## In2GeTe (space group No. 122), gap: own, wavelength: 589, thickness: 500
r²SCAN with independent particles and r²SCANh's gap, at long wavelengths results
n(0) (IPA): 3.531
static birefringence Δn (IPA): 0.015

## Ag31Cu(SO4)8Te8 (space group No. 146), gap: HSE06, wavelength: 589, thickness: 500
r²SCAN with independent particles and HSE06's gap, at long wavelengths results
n(0) (IPA): 2.40
static birefringence Δn (IPA): 0.000

## lithium gallium sulfide LiGaS2 (space group No. 33), gap: G0W0, wavelength: 589, thickness: 500
r²SCAN with independent particles and G0W0's gap, at long wavelengths results
n(0) (IPA): 2.08
static birefringence Δn (IPA): 0.014